First-principles data

crystal, space group, theory, remark, result
In0.0625Ga0.9375N/In0.25Al0.4375Ga0.3125N on In0.0625Ga0.9375N(0001), -, HSE06 with spin–orbit coupling, -, calculated band gap of the first layer 2.942 eV
ZrTaW2Ge2, P4mm, LAK, doubtful: it includes the strain energy of another functional's geometry, E_form -0.19 eV per atom
RhCu2Zn4, Cmmm, DFT (r2SCAN), -, calculated band gap 0.00 eV
Mg3Se2S, Cc, hybrid DFT (HSE06), -, calculated lowest direct bandgap 3.85 eV